Calculated properties

We ran PBEsol on CdLa2MnO6 (space group R3) (R3 atomic arrangement with 71% mixed pairs) and found that its net magnetization is 0.3 μ_B/atom.

We ran r²SCAN with HSE06 band edges on the point defect S_N in rocksalt yttrium nitride (in the growth limit that most favours this defect) (remark: further charges may be stable) and found that its defect formation energy at the valence band maximum (q = +1) is -0.68 eV and its defect formation energy at the valence band maximum (q = 0) is 0.41 eV.

We ran r2SCAN on Al3BC3 (space group P63cm) and found that its electron effective mass m* is 0.70 m₀.

We ran r²SCAN + spin-orbit coupling on electrons as charge carriers in AgCuCdSiSe4 (space group I-4) (remark: The undoped crystal's own electrons and holes change the coefficient by 10 μV/K or more up to 10¹⁸ per cm³ at 900 K, and the second set's often at heavier doping and lower temperature too. Those values hang on the gap, and on giving electrons and holes the same relaxation time. r2SCAN usually makes a gap too narrow. HSE06 gives these bands a gap of 1.32 eV) and found that its thermopower S with 1e+18 carriers/cm³ at 300 K is -218 μV/K, its thermopower S with 1e+19 carriers/cm³ at 300 K is -76 μV/K and its thermopower S with 1e+20 carriers/cm³ at 300 K is -24 μV/K.

We ran r2SCAN on Mg3ZnBi (space group P21/m) and found that its elastic constant C46 is 4.4 GPa.

When Pt4Zn (space group I4/m) is calculated with MACE-MPA-0 (machine-learned potential), the VRH shear modulus G is 56.09 GPa, the polycrystalline Young's modulus (Hill) is 154.6 GPa, the single-crystal elastic constant C11 is 275.3 GPa, the single-crystal elastic constant C12 is 183.2 GPa, the single-crystal elastic constant C13 is 182.7 GPa and the single-crystal elastic constant C33 is 254.4 GPa.

We ran Boltzmann equation in r²SCAN on Ag2HgGeSe4 (space group I-4) (temperature: 300) and found that its mean phonon Γ/ω at 300 K (r2SCAN BTE) is 13.04 %.

When TaB2(0001) on a ZrNi3(0001) substrate is calculated with r²SCAN+rVV10, the ideal work of separation is 4.91 J/m2, the shortest distance across the interface is 2.42 Å and the ΔΦ (TaB2 relative to ZrNi3) is 0.22 eV.